Calculated properties

When ZrAuGa in F4̄3m is calculated with LDA, the cell volume V (Z = 4) is 235.6 Å³. We ran PBEsol on MgCd2Te3 in C2 and found that its cell volume V is 360.5 Å³ and its number of atoms in the cell is 12. We ran r²SCAN+rVV10 on VF₂ in P312 and found that its cell volume V is 112.5 Å³ and its number of formula units Z is 3. When HfVS₄ in Pc is calculated with PBEsol, the cell volume V is 209.8 Å³, the number of formula units Z is 2 and the volume per atom is 17.48 Å³.